| Crystal | Space group | Functional | μ₀M_spin [T] |
|---|---|---|---|
| Hf2CrPt9 | P4/mmm | r²SCAN with spin–orbit coupling | 0.21 |
| Y2MnIr3 | R-3m | r²SCAN with spin–orbit coupling | 0.34 |
| ZrRu4Zn2Ge | P4/mmm | r²SCAN with spin–orbit coupling | 0.12 |
| FeNi4Cu2 | C2/m | r²SCAN with spin–orbit coupling | 0.81 |
| Sr2MnPd3Ge4 | P-4m2 | r²SCAN with spin–orbit coupling | 0.21 |
| HfMn3Pt12 | P4/mmm | r²SCAN with spin–orbit coupling | 0.66 |
| TaCoP | Pnma | r²SCAN with spin–orbit coupling | 0.23 |
| C20H20MnN2O8 | P-1 | r²SCAN with spin–orbit coupling | 0.13 |
| TiNi4Pt | F-43m | r²SCAN with spin–orbit coupling | 0.20 |
| CrCo7 | P-6m2 | r²SCAN with spin–orbit coupling | 1.09 |
| TiTa3Fe4 | P4/mmm | r²SCAN with spin–orbit coupling | 0.31 |
| FePd12Bi3 | P4/mmm | r²SCAN with spin–orbit coupling | 0.18 |